Simulation summary

Compound & Space group & Functional & Result \\
\hline
Rb3TlCl4 & I4/mmm & r2SCAN & conventional cell volume 565.2 Å³; number of formula units Z 2 \\
WCrNi & Imma, No. 74 & PET-OMat-S (machine-learned potential) & conventional cell volume 151.6 Å³; number of formula units Z 4 \\
Sn2STe & Pmn21 & SCAN+rVV10 & conventional cell volume 228.3 Å³; number of atoms in the cell 8 \\
Ca$_2$Pt$_2$Ga & C2/m, No. 12 & r2SCAN & conventional cell volume 211.2 Å³; number of formula units Z 2 \\